compound  symmetry  method  result
MgGa2Te4  P-42m  r²SCAN+rVV10  vibrational free energy (50 K) 24 meV/atom; vibrational free energy (100 K) 18 meV/atom; vibrational free energy (200 K) -8 meV/atom; vibrational free energy (298 K) -45 meV/atom; vibrational free energy (600 K) -202 meV/atom; vibrational free energy (1000 K) -469 meV/atom
Sc4As3S  Cmmm  r2SCAN  vibrational free energy (50 K) 36 meV/atom; vibrational free energy (100 K) 34 meV/atom; vibrational free energy (200 K) 19 meV/atom; vibrational free energy (298 K) -5 meV/atom; vibrational free energy (600 K) -124 meV/atom; vibrational free energy (1000 K) -340 meV/atom
α-PbO2-type germanium(IV) oxide  Pbcn  r2SCAN  vibrational free energy (50 K) 85 meV/atom; vibrational free energy (100 K) 84 meV/atom; vibrational free energy (200 K) 80 meV/atom; vibrational free energy (298 K) 69 meV/atom; vibrational free energy (600 K) 5 meV/atom; vibrational free energy (1000 K) -133 meV/atom
Ca2(Se2O5)(SeO3)  P-1  r2SCAN  vibrational free energy (50 K) 64 meV/atom; vibrational free energy (100 K) 62 meV/atom; vibrational free energy (200 K) 51 meV/atom; vibrational free energy (298 K) 32 meV/atom; vibrational free energy (600 K) -64 meV/atom; vibrational free energy (1000 K) -245 meV/atom
BaMg2Hf2O7  I4/mmm  r2SCAN  vibrational free energy (50 K) 61 meV/atom; vibrational free energy (100 K) 59 meV/atom; vibrational free energy (200 K) 49 meV/atom; vibrational free energy (298 K) 31 meV/atom; vibrational free energy (600 K) -61 meV/atom; vibrational free energy (1000 K) -240 meV/atom
GaNb3(PO4)6  R3  r2SCAN  vibrational free energy (50 K) 94 meV/atom; vibrational free energy (100 K) 93 meV/atom; vibrational free energy (200 K) 85 meV/atom; vibrational free energy (298 K) 72 meV/atom; vibrational free energy (600 K) 0.0 meV/atom; vibrational free energy (1000 K) -147 meV/atom
Cs2Au2TiTe4  C222  r²SCAN+rVV10  vibrational free energy (50 K) 16 meV/atom; vibrational free energy (100 K) 6 meV/atom; vibrational free energy (200 K) -28 meV/atom; vibrational free energy (298 K) -73 meV/atom; vibrational free energy (600 K) -258 meV/atom; vibrational free energy (1000 K) -563 meV/atom
VP2S6  P1  r²SCAN+rVV10  vibrational free energy (50 K) 51 meV/atom; vibrational free energy (100 K) 49 meV/atom; vibrational free energy (200 K) 36 meV/atom; vibrational free energy (298 K) 15 meV/atom; vibrational free energy (600 K) -89 meV/atom; vibrational free energy (1000 K) -285 meV/atom
low cristobalite (silicon(IV) oxide)  -  r2SCAN  vibrational free energy (50 K) 105 meV/atom; vibrational free energy (100 K) 104 meV/atom; vibrational free energy (200 K) 97 meV/atom; vibrational free energy (298 K) 85 meV/atom; vibrational free energy (600 K) 19 meV/atom; vibrational free energy (1000 K) -117 meV/atom
BT2  C2  r2SCAN  vibrational free energy (50 K) 66 meV/atom; vibrational free energy (100 K) 64 meV/atom; vibrational free energy (200 K) 55 meV/atom; vibrational free energy (298 K) 38 meV/atom; vibrational free energy (600 K) -50 meV/atom; vibrational free energy (1000 K) -222 meV/atom
hafnium zirconate  I4_1md  r2SCAN  vibrational free energy (50 K) 67 meV/atom; vibrational free energy (100 K) 66 meV/atom; vibrational free energy (200 K) 56 meV/atom; vibrational free energy (298 K) 39 meV/atom; vibrational free energy (600 K) -47 meV/atom; vibrational free energy (1000 K) -218 meV/atom
Cr2Se3  P-31c  r2SCAN  vibrational free energy (50 K) 33 meV/atom; vibrational free energy (100 K) 29 meV/atom; vibrational free energy (200 K) 12 meV/atom; vibrational free energy (298 K) -16 meV/atom; vibrational free energy (600 K) -144 meV/atom; vibrational free energy (1000 K) -374 meV/atom
Zn2Ge2AsP3  C2  r2SCAN  vibrational free energy (50 K) 42 meV/atom; vibrational free energy (100 K) 39 meV/atom; vibrational free energy (200 K) 25 meV/atom; vibrational free energy (298 K) 0.0 meV/atom; vibrational free energy (600 K) -115 meV/atom; vibrational free energy (1000 K) -326 meV/atom
HfFeRhAl  F-43m  r2SCAN  vibrational free energy (50 K) 39 meV/atom; vibrational free energy (100 K) 37 meV/atom; vibrational free energy (200 K) 23 meV/atom; vibrational free energy (298 K) 0.0 meV/atom; vibrational free energy (600 K) -115 meV/atom; vibrational free energy (1000 K) -325 meV/atom
SrMgTe2  Pnma  r²SCAN+rVV10  vibrational free energy (50 K) 21 meV/atom; vibrational free energy (100 K) 14 meV/atom; vibrational free energy (200 K) -14 meV/atom; vibrational free energy (298 K) -53 meV/atom; vibrational free energy (600 K) -218 meV/atom; vibrational free energy (1000 K) -496 meV/atom
Ti3TaC4  Cmmm  r2SCAN  vibrational free energy (50 K) 80 meV/atom; vibrational free energy (100 K) 79 meV/atom; vibrational free energy (200 K) 73 meV/atom; vibrational free energy (298 K) 62 meV/atom; vibrational free energy (1000 K) -153 meV/atom